Simulation summary

r²SCAN run on NbRhZn (P63/mmc) finished: product of resistivity and electron mean free path along the least favourable axis = 9.03 ×10⁻¹⁶ Ω m²
r²SCAN run on LaZn2Al3 (P6/mmm, hexagonal) finished: product of resistivity and electron mean free path along the least favourable axis = 11.0 ×10⁻¹⁶ Ω m²
r²SCAN run on RhPt2B (Cm, monoclinic) finished: product of resistivity and electron mean free path along the least favourable axis = 15.0 ×10⁻¹⁶ Ω m²
r²SCAN+rVV10 run on Sr3Y3MgTe8 (R-3m) finished: product of resistivity and electron mean free path along the least favourable axis = 56.3 ×10⁻¹⁶ Ω m²
r²SCAN run on L10 NiCu finished: product of resistivity and electron mean free path along the least favourable axis = 7.19 ×10⁻¹⁶ Ω m², degree of transport spin polarisation = 15 %
r²SCAN run on CaLaIn2 (I4/mmm) finished: product of resistivity and electron mean free path along the least favourable axis = 41.5 ×10⁻¹⁶ Ω m²
r²SCAN run on LiSrMgSn2 (I-4m2, tetragonal) finished: product of resistivity and electron mean free path along the least favourable axis = 34.4 ×10⁻¹⁶ Ω m²
r²SCAN run on Ag5Zn6Ga (Immm, orthorhombic) finished: product of resistivity and electron mean free path along the least favourable axis = 13.9 ×10⁻¹⁶ Ω m²
r²SCAN run on La4IrCu3 (Pmm2, orthorhombic) finished: product of resistivity and electron mean free path along the least favourable axis = 26.5 ×10⁻¹⁶ Ω m², degree of transport spin polarisation = -10 %
r²SCAN+rVV10 run on BaSrPdGa (R3m, rhombohedral) finished: product of resistivity and electron mean free path along the least favourable axis = 26.0 ×10⁻¹⁶ Ω m², degree of transport spin polarisation = -14 %
r²SCAN run on La5Co2Al3 (Cmcm, orthorhombic) finished: product of resistivity and electron mean free path along the least favourable axis = 39.7 ×10⁻¹⁶ Ω m²
r²SCAN run on La2RuZn2 (C2/m, monoclinic) finished: product of resistivity and electron mean free path along the least favourable axis = 33.1 ×10⁻¹⁶ Ω m²
r²SCAN run on Sc2Rh3Al (Cmmm, orthorhombic) finished: product of resistivity and electron mean free path along the least favourable axis = 48.5 ×10⁻¹⁶ Ω m²
r²SCAN run on ThAl2 (P6/mmm) finished: product of resistivity and electron mean free path along the least favourable axis = 68.9 ×10⁻¹⁶ Ω m²
r²SCAN run on SrMg2Zn9 (R-3m, rhombohedral) finished: product of resistivity and electron mean free path along the least favourable axis = 17.5 ×10⁻¹⁶ Ω m²
r²SCAN run on LaMgAg2In2 (P-3m1, trigonal) finished: product of resistivity and electron mean free path along the least favourable axis = 15.9 ×10⁻¹⁶ Ω m²